With MACE-MPA-0 (machine-learned potential), we obtain for MgY2MnB in P4/mmm a volume of the conventional unit cell of 104.9 Å³ and a number of formula units Z of 1.
Calculations on P2Se3Y4 in P-43m, #215 with PET-MAD-S 1.6 (machine-learned potential) yield a unit cell volume of 288.1 Å³ and a number of formula units Z of 1.
Calculations on SiTe4Zn2 in I-42m, #121 with vdW-DF3-opt2 yield a cell volume (14 atoms) of 420.0 Å³ and a volume per atom of 30.00 Å³.
Calculations on AlF3Mn2O2 in Pca21, #29 with r2SCAN+U yield a cell volume of 737.3 Å³, a number of formula units Z of 8 and a volume per atom of 11.52 Å³.
With PET-OMat-S (machine-learned potential), we obtain for As7Ga8Sb in I-42m, #121 a volume of the conventional unit cell of 785.9 Å³ and a number of formula units Z of 2.
Calculations on CrFe2MnZr2 in C2/m, #12 with r²SCAN (remark: doubtful) yield a volume of the conventional unit cell (12 atoms) of 186.4 Å³.
With PET-OMat-S (machine-learned potential), we obtain for Al7As2N2P3 in Imm2, #44 a unit cell volume of 502.0 Å³, a number of formula units Z of 2 and a volume per atom of 17.93 Å³.
Calculations on AuCu7 in Fm-3m, #225 with GFN1-xTB (tight binding) yield a unit cell volume of 464.5 Å³, a number of atoms in the cell of 32 and a volume per atom of 14.52 Å³.
With GGA-PBE, we obtain for RbLiBe2Cl6 in C2/c a unit cell volume (40 atoms) of 1120 Å³.
Calculations on TaNb2B6 in R-3m with LDA yield a unit cell volume (hexagonal axes) of 239.6 Å³ and a number of atoms in the cell of 27.
Calculations on ordered K0.5Li0.5SnBr3 in R3, #146 with PET-OMat-S (machine-learned potential) yield a cell volume (hexagonal axes, 30 atoms) of 1044 Å³.
With GGA-PBEsol, we obtain for Sc2B2AlN5 in R3m a cell volume (hexagonal axes) of 247.2 Å³, a number of atoms in the cell of 30 and a volume per atom of 8.241 Å³.
Calculations on Ag2Al9Cu4 in P-1, #2 with r²SCAN yield a unit cell volume (Z = 1) of 219.9 Å³.
Calculations on ScSbSe2Te in R3m with PBE+D3(BJ) yield a cell volume (hexagonal axes, 15 atoms) of 393.4 Å³.
With SevenNet-l3i5 (machine-learned potential), we obtain for C2HfN3Ti4 in I4mm, #107 a unit cell volume (20 atoms) of 206.7 Å³.
Calculations on AlBr4Rb in P21/c, #14 with PET-OMat-S (machine-learned potential) yield a unit cell volume (Z = 2) of 394.0 Å³ and a volume per atom of 32.83 Å³.
Calculations on ClH2LuO2 in P21/m, #11 with rev-vdW-DF2 yield a cell volume V (Z = 2) of 137.5 Å³.
Calculations on SnSe2 in Fd-3m with LDA yield a unit cell volume (Z = 16) of 1230 Å³ and a volume per atom of 25.62 Å³.
With r²SCAN, we obtain for B2 AlOs a unit cell volume of 26.92 Å³, a number of atoms in the cell of 2 and a volume per atom of 13.46 Å³.
Calculations on ordered RbIn0.5Ga0.5Se2 in I-42m, #121 with LDA yield a cell volume of 432.7 Å³ and a number of atoms in the cell of 16.
Calculations on IrTe6V2 in C2/m, #12 with r²SCAN yield a conventional cell volume of 448.8 Å³ and a number of formula units Z of 2.
With r2SCAN+rVV10, we obtain for GeLa6S3Se2 in C2/m, #12 a conventional cell volume of 651.1 Å³ and a number of formula units Z of 2.
With GGA-PBEsol, we obtain for B5N4P in I-4, #82 a unit cell volume of 138.7 Å³ and a number of atoms in the cell of 20.
Calculations on AsPSc2 in R-3m, #166 with r²SCAN yield a volume of the conventional unit cell (hexagonal axes) of 235.7 Å³ and a number of formula units Z of 3.